DFT results

At the PBE+U level, Cs4CoGe2O7 (P-1, triclinic) shows a volume of the conventional unit cell (14 atoms) of 326.3 Å³ and a volume per atom of 23.31 Å³.
At the DFT-r2SCAN level, HfTi4C2N3 (I4mm, tetragonal) shows a cell volume V (Z = 2) of 205.3 Å³.
According to DFT-r2SCAN, NaLaTa2O6 (Fm-3m) has a cell volume V of 513.8 Å³, a number of atoms in the cell of 40 and a volume per atom of 12.84 Å³.
According to DFT-HSE06, ZrAg2In (P4mm) has a unit cell volume (4 atoms) of 79.51 Å³ and a volume per atom of 19.88 Å³.
At the MACE-MPA-0 (machine-learned potential) level, KZn4AsO3 (P-6m2) shows a volume of the unit cell (Z = 1) of 155.3 Å³.
At the DFT-r2SCAN level, TlCuMn3Se4 (Cmme) shows a conventional cell volume of 938.5 Å³ and a number of formula units Z of 4.
According to PET-OMat-S (machine-learned potential), HfMo2 (Fd-3m) has a unit cell volume of 433.3 Å³ and a number of atoms in the cell of 24.
At the DFT-PBE level, Ba2HfZrS3O3 (Cmmm, orthorhombic) shows a cell volume of 408.1 Å³ and a number of formula units Z of 2.
At the DFT-PBEsol level, LiAg (Fd-3m) shows a unit cell volume of 511.1 Å³ and a number of formula units Z of 16.
At the DFT-r2SCAN level, Li3BiF6 (Cmc21, orthorhombic) shows a conventional cell volume (Z = 4) of 417.2 Å³.
At the RPBE level, Cs2ZnGe3S8 (P21/c, monoclinic) (remark: it relaxed far from the starting structure) shows a volume of the unit cell (Z = 4) of 1924 Å³.
According to DFT-r2SCAN, Ag4AuGa (Amm2) has a cell volume of 205.2 Å³ and a number of formula units Z of 2.
At the DFT-PBEsol level, Co2PdGe (Fm-3m, cubic) shows a volume of the conventional unit cell of 196.7 Å³, a number of formula units Z of 4 and a volume per atom of 12.29 Å³.
At the DFT-PBEsol level, RbCrSe2 (P-3m1, trigonal) shows a cell volume V of 96.03 Å³ and a number of formula units Z of 1.
At the DFT (LDA) level, B2 AuZn (Pm-3m, cubic) shows a unit cell volume of 29.81 Å³, a number of formula units Z of 1 and a volume per atom of 14.91 Å³.
According to optB88-vdW, ZrNbMo4S12 (Cm) has a volume of the unit cell (Z = 2) of 686.3 Å³ and a volume per atom of 19.06 Å³.
At the DFT-r2SCAN level, Ba6Sr2Mg (C2/m, monoclinic) shows a unit-cell volume of 1068 Å³ and a number of formula units Z of 2.
According to DFT-PBEsol, Na2MnBr2Cl2 (Pmm2, orthorhombic) has a volume of the conventional unit cell of 366.1 Å³ and a number of atoms in the cell of 14.
According to HISS, Cu2In (Fd-3m, cubic) has a unit cell volume of 358.7 Å³ and a number of atoms in the cell of 24.
According to r²SCAN+SOC, Ag3Zn (P63/mmc) has a unit cell volume of 131.5 Å³ and a number of formula units Z of 2.
At the DFT-r2SCAN level, Lu3CuSiS7 (P63, hexagonal) shows a unit cell volume (24 atoms) of 464.6 Å³.
At the DFT-r2SCAN level, Cu6MnTaSe8 (F-43m) shows a unit-cell volume (64 atoms) of 1436 Å³.
At the DFT-r2SCAN level, rock-salt hafnium nitride (Fm-3m, cubic) shows a cell volume (Z = 4) of 92.94 Å³ and a volume per atom of 11.62 Å³.
At the PET-OMat-S (machine-learned potential) level, MoAl2Cu (P4/mmm, tetragonal) shows a unit cell volume (Z = 1) of 57.45 Å³.